Calculated properties

According to r²SCAN+U, Mn6O7F5 [P1] has a volume magnetization μ$_{0M}$ of 0.89 T. According to DFT (r2SCAN), CaV$_{4}$S$_{8}$ [Cm] has a volume magnetization μ$_{0M}$ of 0.26 T. According to r²SCAN+rVV10, CrV2Te6 [C2/m] has a volume magnetization μ$_{0M}$ of 0.26 T and a DOS spin polarization at E$_{F}$ of 46 %. According to DFT (r2SCAN), Ce$_{2}$BeSiC [P2$_{1}$/m] has a volume magnetization μ$_{0M}$ of 0.21 T and a DOS spin polarization at E$_{F}$ of 72 %. At the r²SCAN+U level, FrMnP$_{4}$O$_{12}$ [P2$_{1}$] shows a volume magnetization μ$_{0M}$ of 0.18 T. According to DFT (r2SCAN), ZrRu$_{6}$Ga$_{5}$ [Cmmm] has a volume magnetization μ$_{0M}$ of 0.018 T and a DOS spin polarization at E$_{F}$ of -5 %. According to DFT (r2SCAN), YMn2B2 [No. 15] has a volume magnetization μ$_{0M}$ of 0.91 T and a DOS spin polarization at E$_{F}$ of -21 %. According to r²SCAN+rVV10, Ce$_{2}$PI$_{2}$ [P$\bar{3}$m1] has a volume magnetization μ$_{0M}$ of 0.15 T and a DOS spin polarization at E$_{F}$ of 28 %. According to r²SCAN+U, V$_{3}$Sb(PO$_{4}$)$_{4}$ [Pm] has a volume magnetization μ$_{0M}$ of 0.23 T. At the DFT (r2SCAN) level, Fe$_{6}$IrGe [R$\bar{3}$m] shows a volume magnetization μ$_{0M}$ of 2.03 T and a DOS spin polarization at E$_{F}$ of -41 %. According to DFT (r2SCAN), Li$_{4}$CrNbTe$_{2}$O$_{12}$ [P1] has a volume magnetization μ$_{0M}$ of 0.17 T. At the DFT (r2SCAN) level, Sc$_{5}$Sn$_{3}$ [I4/mcm] shows a volume magnetization μ$_{0M}$ of 0.23 T and a DOS spin polarization at E$_{F}$ of 47 %. According to r²SCAN+U, Rb$_{3}$CeY$_{2}$O$_{6}$ [C2/m] has a volume magnetization μ$_{0M}$ of 0.055 T. At the DFT (r2SCAN) level, K$_{2}$YF$_{6}$ [P$\bar{6}$2m] shows a volume magnetization μ$_{0M}$ of 0.087 T and a DOS spin polarization at E$_{F}$ of -100 %. At the DFT (r2SCAN) level, NiPdAg [P4/nmm] shows a volume magnetization μ$_{0M}$ of 0.27 T and a DOS spin polarization at E$_{F}$ of -44 %. At the DFT (r2SCAN) level, V$_{3}$MnFe [C2/m] shows a volume magnetization μ$_{0M}$ of 0.12 T and a DOS spin polarization at E$_{F}$ of 43 %.